DFT results

NaNiO2 [P2/c] by DFT-HSE06 => total spin moment 0.00 μB/formula unit
BaSi2-type barium digermanide by DFT-r2SCAN => net magnetic moment per formula unit 0.00 μB
CrH2InO4 [No. 6] by DFT-PBE (remark: another spin order may be lower) => net moment 3.00 μB/formula unit
O2P2Sr5 [No. 129] by DFT-r2SCAN => net moment 0.00 μB per formula unit
NaFeAs (sodium iron arsenide) [No. 129] by PW91 => total magnetic moment 0.00 μB/formula unit
Pb5Ti4O13 [Pmmn] by r2SCAN+rVV10 => total magnetic moment per formula unit 0.00 μB
Co2La2Te [No. 194] by DFT-r2SCAN (remark: the magnetic order is undecided) => total magnetic moment 2.27 μB/formula unit
CdZnSiSe4 [P222] by r2SCANh => total spin moment 0.00 μB/formula unit
AsFe6Rh [No. 139] by DFT-r2SCAN => total magnetic moment 17.99 μB/formula unit
SbTi2Zr [No. 63] by DFT-PBEsol => net magnetic moment 0.00 μB/formula unit
Co4IrTi [No. 216] by DFT-PBEsol => net magnetic moment 5.90 μB/formula unit
CrPS4 [C2/m] by DFT-r2SCAN (remark: other calculations of this phase find no net moment) => net moment 3.0 μB per formula unit
InSrY [No. 129] by DFT-r2SCAN => total spin moment per formula unit 0.00 μB
B2Co2Er [No. 139] by DFT-PBE (remark: 4f moments left out) => total spin moment 0.00 μB/formula unit
Fe3Ir4B [P63/mmc] by DFT-r2SCAN => magnetic moment per formula unit 3.46 μB
InMnS3Sc [No. 63] by DFT-r2SCAN => magnetic moment 0.00 μB per formula unit
Th2U2Hf5P10 [P-1] by DFT-r2SCAN (remark: the magnetic order is undecided) => net magnetic moment 0.00 μB/formula unit
H5K2Ti [No. 123] by DFT-PBEsol => magnetic moment 0.00 μB/formula unit
GaLaTe2 [No. 26] by DFT-HSE06 => net moment 0.00 μB/formula unit
Be3CdHgSe5 [No. 20] by r2SCAN+rVV10 => total spin moment 0.00 μB per formula unit
Fe5Ge [No. 123] by DFT-r2SCAN => total magnetic moment 12.95 μB/formula unit
Y2CH [No. 166] by DFT-PBEsol => net magnetic moment 0.00 μB/formula unit
Cs2KO8RbRu2 [No. 164] by DFT-r2SCAN => total magnetic moment 0.00 μB/formula unit
O6PbTi2 [No. 60] by DFT-r2SCAN => total magnetic moment per formula unit 0.00 μB